Computed values

At the r2SCAN level, the scandium niobium oxide Sc11Nb3O24 (P1) shows a largest component of the Pockels tensor of 3.34 pm/V, a largest EO figure of merit n³r of 36.0 pm/V and a maximum electro-optic figure of merit n³r/ε (ε along the field) of 1.12 pm/V.
According to r2SCAN, ordered Hf0.5Zr0.5RhSb (R3m) has a largest component of the Pockels tensor of 0.28 pm/V, a largest EO figure of merit n³r of 16.3 pm/V and a maximum electro-optic figure of merit n³r/ε (ε along the field) of 0.77 pm/V.
At the r2SCAN level, the zirconium titanium tin oxide Zr2TiSnO8 (P2) shows a largest component of the Pockels tensor of 6.11 pm/V, a largest EO figure of merit n³r of 61.3 pm/V and a maximum electro-optic figure of merit n³r/ε (ε along the field) of 3.21 pm/V.
At the r²SCAN and r²SCAN+rVV10 level, Ag2MgSiTe4 (I-42m) shows a largest component of the Pockels tensor of 5.77 pm/V, a largest EO figure of merit n³r of 130 pm/V and a maximum electro-optic figure of merit n³r/ε (ε along the field) of 13.2 pm/V.